Calculated properties

Compound	Space group	Case	Method	Result
Ba6Sb2I3Br	C2/m, #12	-	r2SCAN+rVV10	N(EF) 0.40 per eV per atom
Ir3MgY2Si4	P-4m2, #115	-	r2SCAN	Re(ε) at 633 nm -4.6; imaginary part of the dielectric function at 633 nm 13
ordered Cd0.5Zn0.5S	P-4m2, #115	S interstitial (S(i))	HSE06	trap level Et − Ev (+/0) 0.50 eV; trap depth Ec − Et (+/0) 2.04 eV
L12 VRh3(110) on monoclinic La2Si2O7(011)	-	-	r2SCAN+rVV10	shortest film–substrate distance 1.90 Å; interfacial dipole 3.01 eV